First-principles data

GeFBr (space group C2/m, no. 12) by r2SCAN+rVV10 => unit-cell volume 284.8 Å³, number of formula units Z 4, volume per atom 23.73 Å³
Pd₂Cd₅Cu (space group Cmmm, no. 65) by vdW-DF3-opt1 => unit-cell volume 274.8 Å³, number of formula units Z 2
GeAs₂S₂Te₂ (space group R3m, no. 160) by rev-vdW-DF2 => unit-cell volume (hexagonal axes) 499.7 Å³, number of atoms in the cell 21
Mn₂OI₂ (space group I4/mmm, no. 139) by HSE => unit-cell volume (Z = 2) 278.5 Å³, volume per atom 27.85 Å³
BiSb₂ (space group C2/m, no. 12) by r2SCAN+rVV10 => unit-cell volume (12 atoms) 411.6 Å³, volume per atom 34.30 Å³
AuCuAl2Te4 (space group I-42m) by GGA-PBEsol => unit-cell volume 449.7 Å³, number of formula units Z 2
BaSr₂CaMg₄Co₄Ga₈ (space group I4/mmm, no. 139) by r²SCAN => unit-cell volume 820.6 Å³, number of atoms in the cell 40, volume per atom 20.51 Å³
V₃CSe (space group Cmcm, no. 63) by r²SCAN => unit-cell volume 251.8 Å³, number of formula units Z 4